DFT results

| Formula | Symmetry | System | Functional | Remark | Result |
|---|---|---|---|---|---|
| Mg3SeS2 | Immm | Tm on Mg's site, site 4i at 0 0 0.33 | r2SCAN with HSE06 band edges | further charges may be stable; 4f levels left out | (+/0) CTL above the VBM 3.20 eV; (+/0) CTL below the CBM 0.02 eV |
| wurtzite AlN | P63mc | Hf on Al's site next to a vacancy of N | HSE06 hybrid DFT | Hf_Al–v_N(+4) may not be converged; at or just beyond a band edge in HSE06 | (4+/3+) CTL above the VBM -0.13 eV; (4+/3+) CTL below the CBM 5.72 eV |
| Mo3 O12 Y2 | P-421m, no. 113 | missing oxygen atom (v_{O}), Wyckoff site 8f, x = 0.04, y = 0.81, z = 0.1 | DD-RSH-CAM | further charges may be stable | (2+/+) CTL above the VBM 4.23 eV; (2+/+) CTL below the CBM 2.82 eV; (+/0) CTL above the VBM 5.42 eV; (+/0) CTL below the CBM 1.63 eV |
| Ag2 Be1 S4 Sn1 | I-4, no. 82 | missing silver atom (v_{Ag}), Wyckoff position 2a (0, 0, 0) | r2SCAN with HSE06 band edges | - | (0/-) CTL above the VBM 0.12 eV; (0/-) CTL below the CBM 1.96 eV |
| rutile GeO2 | P42/mnm, no. 136 | aluminum replacing germanium paired with arsenic replacing germanium (Al_{Ge}–As_{Ge}) | HSE06 hybrid DFT | at or just beyond a band edge in HSE06 | (0/2-) CTL above the VBM 3.98 eV; (0/2-) CTL below the CBM -0.24 eV |
| Ba2Hf3O8 | C2/m | Nb on Hf's site, site 4h at 0 0.26 0.5 | HSE06 hybrid DFT | - | (+/0) CTL above the VBM 3.72 eV; (+/0) CTL below the CBM 1.98 eV; (0/-) CTL above the VBM 4.64 eV; (0/-) CTL below the CBM 1.06 eV; (-/2-) CTL above the VBM 5.42 eV; (-/2-) CTL below the CBM 0.28 eV |
| alpha-GeTe | R3m, no. 160 | boron replacing tellurium (B_{Te}) | r2SCAN+rVV10 with HSE06 band edges | - | (0/-) CTL above the VBM 0.00 eV; (0/-) CTL below the CBM 0.72 eV; (-/2-) CTL above the VBM 0.00 eV; (-/2-) CTL below the CBM 0.72 eV; (2-/3-) CTL above the VBM 0.01 eV; (2-/3-) CTL below the CBM 0.72 eV |
| cubic perovskite BaZrO3 | - | dysprosium replacing barium (Dy_{Ba}) | HSE06 hybrid DFT | further charges may be stable; 4f levels left out | (+/0) CTL above the VBM 4.69 eV; (+/0) CTL below the CBM 0.00 eV |
| Cu2 S4 Sn1 Zn1 | I-4, no. 82 | missing copper atom (v_{Cu}), Wyckoff site 2c, atomic coordinates 0, 0.5, 0.25 | r2SCAN with HSE06 band edges | - | (0/-) CTL above the VBM 0.06 eV; (0/-) CTL below the CBM 1.25 eV |
| theta-Al2O3 | - | missing aluminum atom paired with the hydrogen interstitial (v_{Al}–H_{i}) | HSE06 hybrid DFT | - | (+/0) CTL above the VBM 0.32 eV; (+/0) CTL below the CBM 6.25 eV; (0/-) CTL above the VBM 1.04 eV; (0/-) CTL below the CBM 5.53 eV; (-/2-) CTL above the VBM 1.91 eV; (-/2-) CTL below the CBM 4.66 eV |
| Cu2CdSiTe2S2 | Fmm2 | Li on Cd's site | HSE06 hybrid DFT | - | (0/-) CTL above the VBM 0.05 eV; (0/-) CTL below the CBM 1.12 eV |
| zinc-blende InP | - | silicon replacing indium paired with tin replacing indium (Si_{In}–Sn_{In}) | r2SCAN meta-GGA | at or just beyond a band edge in HSE06 | (2+/+) CTL above the VBM 1.10 eV |
| Al5 C3 N1 | P63mc, no. 186 | missing carbon atom (v_{C}), Wyckoff site 2b, x = 1/3, y = 2/3, z = 0.98 | HSE06 hybrid DFT | further charges may be stable | (2+/+) CTL above the VBM 1.28 eV; (2+/+) CTL below the CBM 0.35 eV; (+/0) CTL above the VBM 1.40 eV; (+/0) CTL below the CBM 0.23 eV |
| β-Ga2O3 | C2/m, no. 12 | chlorine replacing oxygen paired with nitrogen replacing oxygen (Cl_{O}–N_{O}) | r2SCAN meta-GGA | - | (2+/+) CTL above the VBM 0.23 eV; (+/0) CTL above the VBM 1.09 eV |
| monoclinic ZrO2 | P21/c | Ge on Zr's site next to Sr on Zr's site | r2SCAN meta-GGA | - | (2-/4-) CTL above the VBM 3.56 eV |
| double perovskite Sr2MgMoO6 | I4/m, no. 87 | lithium replacing strontium (Li_{Sr}) | HSE06 hybrid DFT | - | (+/-) CTL above the VBM 1.01 eV; (+/-) CTL below the CBM 2.53 eV |
| olivine-type Mg2SiS4 | Pnma, no. 62 | silicon self-interstitial (Si_{i}) | r2SCAN with HSE06 band edges | - | (4+/2+) CTL above the VBM 1.20 eV; (4+/2+) CTL below the CBM 2.83 eV; (2+/0) CTL above the VBM 2.03 eV; (2+/0) CTL below the CBM 1.99 eV; (0/-) CTL above the VBM 2.95 eV; (0/-) CTL below the CBM 1.08 eV |
| Bi1 Cu1 O1 Se1 | P4/nmm, no. 129 | fluorine replacing selenium (F_{Se}) | r2SCAN with HSE06 band edges | - | (+/0) CTL above the VBM 1.13 eV; (+/0) CTL below the CBM 0.00 eV |
| amorphous Al–Si–O (25 at.% Al, 12.5 at.% Si and 62.5 at.% O) | - | hafnium replacing aluminum (Hf_{Al}), site-averaged | r2SCAN meta-GGA | the same calculation in HSE06 failed its lab check; a learned potential made the glass | (+/0) CTL above the VBM 3.82 eV; (0/-) CTL above the VBM 3.67 eV; (+/-) CTL above the VBM 3.75 eV |
| C12H6Li2O4 | P21/c, no. 14 | nitrogen replacing oxygen (N_{O}), on the 4e position, fractional coordinates 0.08, 0.04, 0.69 | HSE06 hybrid DFT | - | (0/-) CTL above the VBM 2.70 eV; (0/-) CTL below the CBM 0.57 eV |
| Cd4TeSeS2 | I-42m | Te vacancy | r2SCAN+rVV10 with HSE06 band edges | further charges may be stable | (2+/0) CTL above the VBM 0.89 eV; (2+/0) CTL below the CBM 0.70 eV |
| As1 In2 P1 | P-4m2, no. 115 | oxygen replacing phosphorus (O_{P}) | r2SCAN+rVV10 with HSE06 band edges | - | (+/0) CTL above the VBM 0.80 eV; (+/0) CTL below the CBM 0.08 eV |
| β-Si3N4 | P63/m | As on Si's site | r2SCAN with HSE06 band edges | further charges may be stable | (+/-) CTL above the VBM 3.10 eV; (+/-) CTL below the CBM 2.67 eV; (-/3-) CTL above the VBM 4.95 eV; (-/3-) CTL below the CBM 0.82 eV |
| geikielite (MgTiO3) | R-3, no. 148 | titanium-on-magnesium antisite (Ti_{Mg}) | DD-RSH-CAM | - | (2+/+) CTL above the VBM 4.01 eV |